At the BEEF-vdW level, CsCl-type LaMg shows a unit cell volume of 62.74 Å³ and a number of formula units Z of 1.
According to DFT (LDA), scheelite WSrO$_4$ has a cell volume of 332.7 Å³ and a number of formula units Z of 4.
At the DFT (r2SCAN) level, Y2NbSiN5 in Ima2 shows a unit-cell volume of 451.4 Å³ and a number of formula units Z of 4.
At the r2SCAN+D3(BJ) level, tetragonal CuCaSr$_4$ in P4/mmm shows a volume of the conventional unit cell (6 atoms) of 251.6 Å³.
At the r2SCAN+U level, trigonal Mn$_2$NiTl$_3$Cl$_9$ in P$\bar{3}$m1 shows a volume of the unit cell (Z = 1) of 366.3 Å³.
According to DFT (r2SCAN), tetragonal IrRhNaAs$_2$ in I$\bar{4}$m2 has a volume of the unit cell (Z = 2) of 195.6 Å³ and a volume per atom of 19.56 Å³.
According to DFT (r2SCAN), Po3Se in Im-3m has a unit cell volume of 267.7 Å³, a number of atoms in the cell of 8 and a volume per atom of 33.47 Å³.
At the DFT (r2SCAN) level, TiK2Si3O9 in R3 shows a volume of the conventional unit cell (hexagonal axes) of 1292 Å³, a number of formula units Z of 6 and a volume per atom of 14.36 Å³.
At the DFT (r2SCAN) level, orthorhombic MoV$_3$O$_8$ in Cmmm shows a unit cell volume of 244.1 Å³ and a number of atoms in the cell of 24.
At the rigid-ion Morse (force field) level, cubic ZrCaO$_3$ shows a conventional cell volume of 70.16 Å³ and a number of atoms in the cell of 5.
According to DFT (r2SCAN), trigonal HgBa$_3$K$_2$As$_2$S$_2$ in P$\bar{3}$m1 has a cell volume (10 atoms) of 338.7 Å³.
According to PET-MAD-S 1.6 (machine-learned potential), tetragonal W$_3$Nb in P4/mmm has a conventional cell volume (4 atoms) of 65.72 Å³.
According to DFT-PBEsol, rhombohedral CdTa$_2$C in R$\bar{3}$m has a unit-cell volume (hexagonal axes) of 365.8 Å³ and a number of atoms in the cell of 24.
At the DFT (r2SCAN) level, chalcopyrite GaCuSe$_2$ in I$\bar{4}$2d shows a unit cell volume of 349.4 Å³ and a number of formula units Z of 4.
According to PET-OMat-S (machine-learned potential), trigonal VTi$_3$Si$_2$N$_2$ in P$\bar{3}$m1 has a cell volume (16 atoms) of 193.8 Å³ and a volume per atom of 12.11 Å³.
According to r2SCAN+rVV10, orthorhombic Ir$_2$Cr in Cmcm has a unit cell volume (12 atoms) of 158.0 Å³ and a volume per atom of 13.17 Å³.